Computed values

PbMg$_2$O$_4$ (Pmma) (light: lamp, lifetime: 1, gap: HSE06, bands: semilocal) was studied in HSE06, with r2SCAN's spin-orbit correction, where its computed band gap E$_g$ in the photovoltaic cell equals 1.75 eV. Within HSE06, with r2SCAN's spin-orbit correction, Na$_2$PdS$_2$ (Cmc2$_1$) is found to have a computed band gap E$_g$ in the photovoltaic cell of 2.07 eV.